First-principles data

formula; symmetry; theory; r2SCAN resistivity of a square wire of width 8 nm at 300 K [micro-ohm cm]
NaCu4S4; P-3m1; DFT (r2SCAN); 32.6